At the r²SCAN level, BrCl in Aem2 shows a unit cell volume (8 atoms) of 245.0 Å³.
According to r²SCAN, ordered In0.25Ga0.75N in Cm has a volume of the unit cell (16 atoms) of 199.0 Å³.
At the HSE06 level, GaAl3Sb2As2 in Amm2 shows a unit-cell volume of 436.8 Å³ and a number of atoms in the cell of 16.
According to r2SCAN+rVV10, Ru2OBr8 in C2/m has a unit-cell volume of 594.4 Å³ and a number of formula units Z of 2.
According to LDA, GaAlP2 (gallium aluminum phosphide) in P-4m2 has a volume of the conventional unit cell of 158.5 Å³, a number of formula units Z of 2 and a volume per atom of 19.81 Å³.
At the r²SCAN level, SrMgSi (strontium magnesium silicide) in Pnma shows a unit cell volume of 303.4 Å³, a number of formula units Z of 4 and a volume per atom of 25.28 Å³.
According to r²SCAN, YZrSi2 in Pmc21 has a unit cell volume (8 atoms) of 156.3 Å³.
At the LDA level, Zr3TiN2 (zirconium titanium nitride) in Amm2 shows a volume of the conventional unit cell of 174.8 Å³, a number of formula units Z of 2 and a volume per atom of 14.57 Å³.
According to mBEEF, ZrWNbC3 in P3m1 has a unit cell volume of 67.50 Å³, a number of atoms in the cell of 6 and a volume per atom of 11.25 Å³.
According to PBEsol, the Cd-Ta-Cu compound CdTaCu4 in F-43m has a conventional cell volume (Z = 4) of 323.9 Å³ and a volume per atom of 13.50 Å³.
According to LDA, ordered In0.25Ga0.75Se in P3m1 has a unit cell volume of 196.4 Å³ and a number of atoms in the cell of 8.
At the r²SCAN level, the Zr-V-Au compound ZrV5Au2 in P-4m2 shows a unit cell volume of 122.8 Å³ and a number of atoms in the cell of 8.
At the r2SCAN+rVV10 level, TaSe2 (tantalum selenide) in P63mc shows a volume of the conventional unit cell (Z = 2) of 134.0 Å³ and a volume per atom of 22.33 Å³.
At the r2SCAN+U level, Cd2Ga3CrO8 in R-3m shows a volume of the conventional unit cell (hexagonal axes, Z = 3) of 480.1 Å³ and a volume per atom of 11.43 Å³.
According to BEEF-vdW, the La-Cu-Ga compound LaCu2Ga in P63/mmc has a conventional cell volume (Z = 2) of 161.1 Å³.
At the r²SCAN level, hexagonal Rb2GeF6 in P63mc shows a conventional cell volume of 292.7 Å³ and a number of atoms in the cell of 18.